{"compound": "Ti₄IrCo", "space_group": "No. 123", "method": "MGGAC", "remark": "doubtful", "largest spin moment on one atom [μB]": 1.221}
{"compound": "Ti₃N", "space_group": "No. 167", "method": "PBEsol", "lowest optical phonon at the zone centre (negative if imaginary) [cm⁻¹]": 154.7, "resistivity from phonons at 300 K (in the basal plane) [μΩ cm]": 91.26, "resistivity from phonons at 300 K (along c) [μΩ cm]": 46.87, "electron-phonon coupling constant λ": 0.485, "electrons' mean free path at 300 K [nm]": 2.204}
{"compound": "Rh₄CuGa₅", "space_group": "No. 123", "method": "r²SCAN", "volume [Å³/atom]": 13}
{"compound": "zinc monoarsenide (ZnAs)", "space_group": "No. 61", "system": "point defect Te_As", "method": "r²SCAN with HSE06 band edges", "remark": "further charges may be stable", "transition level above valence band (+1/-1) [eV]": 0.80, "transition level below conduction band (+1/-1) [eV]": 0.10}
{"compound": "Li₄ScF₇", "space_group": "No. 216", "method": "r²SCAN", "volume [Å³/atom]": 12}
{"compound": "NbPSe", "space_group": "Immm", "method": "r²SCAN", "absorption of a small sphere in water (400 to 700 nm) [μm²/μm³]": 9.6, "absorption of a small sphere in water (700 to 1350 nm) [μm²/μm³]": 4.8}
{"compound": "Rb₂Sn₂Ge₂O₇", "space_group": "No. 164", "method": "r²SCAN", "nearest neighbours (Ge–O) [Å]": 1.75, "nearest neighbours (Sn–O) [Å]": 2.09, "nearest neighbours (Rb–O) [Å]": 3.03}
{"compound": "AlSe", "system": "sheet", "method": "MACE-MPA-0 (machine-learned potential)", "lowest optical phonon at the zone centre (negative if imaginary) [cm⁻¹]": 60.77}